Crystal; Space group; Method; Result
PtAu2Zn8; C2/m; r²SCAN; "imaginary part of the interband dielectric function at 0.5 eV 103; imaginary part of the interband dielectric function at 0.75 eV 62; imaginary part of the interband dielectric function at 1 eV 41; imaginary part of the interband dielectric function at 1.25 eV 29; imaginary part of the interband dielectric function at 1.5 eV 21; imaginary part of the interband dielectric function at 2 eV 13"
LaCuAs2; I4/mmm, No. 139; r²SCAN; "imaginary part of the interband dielectric function at 0.5 eV 28; imaginary part of the interband dielectric function at 0.75 eV 20; imaginary part of the interband dielectric function at 1 eV 12; imaginary part of the interband dielectric function at 1.25 eV 10; imaginary part of the interband dielectric function at 1.5 eV 10; imaginary part of the interband dielectric function at 2 eV 11"
Nb3RhN; Cmcm; r²SCAN; "imaginary part of the interband dielectric function at 0.5 eV 106; imaginary part of the interband dielectric function at 0.75 eV 63; imaginary part of the interband dielectric function at 1 eV 48; imaginary part of the interband dielectric function at 1.25 eV 42; imaginary part of the interband dielectric function at 1.5 eV 36; imaginary part of the interband dielectric function at 2 eV 27"
Sr3Tl5; Cmcm, No. 63; r²SCAN; "imaginary part of the interband dielectric function at 0.5 eV 92; imaginary part of the interband dielectric function at 0.75 eV 71; imaginary part of the interband dielectric function at 1 eV 52; imaginary part of the interband dielectric function at 1.25 eV 36; imaginary part of the interband dielectric function at 1.5 eV 25; imaginary part of the interband dielectric function at 2 eV 13"
MoPt2GeSi2; Pmc21; r²SCAN; "imaginary part of the interband dielectric function at 0.5 eV 22; imaginary part of the interband dielectric function at 0.75 eV 11; imaginary part of the interband dielectric function at 1 eV 9.4; imaginary part of the interband dielectric function at 1.25 eV 11; imaginary part of the interband dielectric function at 1.5 eV 15; imaginary part of the interband dielectric function at 2 eV 18"
Ni5GeB2; I4/mcm, No. 140; r²SCAN; "imaginary part of the interband dielectric function at 3 eV 9.0; imaginary part of the interband dielectric function at 5 eV 8.5"
Ca6Rh2Pt; Immm; r²SCAN; "imaginary part of the interband dielectric function at 3 eV 8.2; imaginary part of the interband dielectric function at 5 eV 3.9"
Ba3PdCu; P2_1/m, No. 11; r²SCAN; "imaginary part of the interband dielectric function at 0.5 eV 53; imaginary part of the interband dielectric function at 0.75 eV 37; imaginary part of the interband dielectric function at 1 eV 28; imaginary part of the interband dielectric function at 1.25 eV 22; imaginary part of the interband dielectric function at 1.5 eV 17; imaginary part of the interband dielectric function at 2 eV 10"
CaMnN3; Cmcm, No. 63; r²SCAN; "imaginary part of the interband dielectric function at 3 eV 8.9; imaginary part of the interband dielectric function at 5 eV 3.7"
Co3Ga3Ge; R-3m, No. 166; r²SCAN; "imaginary part of the interband dielectric function at 0.5 eV 33; imaginary part of the interband dielectric function at 0.75 eV 15; imaginary part of the interband dielectric function at 1 eV 17; imaginary part of the interband dielectric function at 1.25 eV 17; imaginary part of the interband dielectric function at 1.5 eV 18; imaginary part of the interband dielectric function at 2 eV 13"
ordered Mg0.25Zn0.75Cu; P4/mmm, No. 123; r²SCAN; "imaginary part of the interband dielectric function at 0.5 eV 29; imaginary part of the interband dielectric function at 0.75 eV 11; imaginary part of the interband dielectric function at 1 eV 5.2; imaginary part of the interband dielectric function at 1.25 eV 2.4; imaginary part of the interband dielectric function at 1.5 eV 1.4; imaginary part of the interband dielectric function at 2 eV 1.4"
Sc5ZrRh6; Cmmm, No. 65; r²SCAN; "imaginary part of the interband dielectric function at 3 eV 7.0; imaginary part of the interband dielectric function at 5 eV 13"
LaPd3B; P4mm, No. 99; r²SCAN; "imaginary part of the interband dielectric function at 0.5 eV 21; imaginary part of the interband dielectric function at 0.75 eV 32; imaginary part of the interband dielectric function at 1 eV 39; imaginary part of the interband dielectric function at 1.25 eV 33; imaginary part of the interband dielectric function at 1.5 eV 32; imaginary part of the interband dielectric function at 2 eV 18"
Ca4AgAl; P4/mmm, No. 123; r²SCAN; "imaginary part of the interband dielectric function at 0.5 eV 55; imaginary part of the interband dielectric function at 0.75 eV 27; imaginary part of the interband dielectric function at 1 eV 20; imaginary part of the interband dielectric function at 1.25 eV 22; imaginary part of the interband dielectric function at 1.5 eV 13; imaginary part of the interband dielectric function at 2 eV 5.9"
La2CuAu3Si4; P-4m2, No. 115; r²SCAN; "imaginary part of the interband dielectric function at 3 eV 14; imaginary part of the interband dielectric function at 5 eV 7.1"
LaPdHg; P-62m, No. 189; r²SCAN; "imaginary part of the interband dielectric function at 0.5 eV 95; imaginary part of the interband dielectric function at 0.75 eV 49; imaginary part of the interband dielectric function at 1 eV 26; imaginary part of the interband dielectric function at 1.25 eV 18; imaginary part of the interband dielectric function at 1.5 eV 19; imaginary part of the interband dielectric function at 2 eV 15"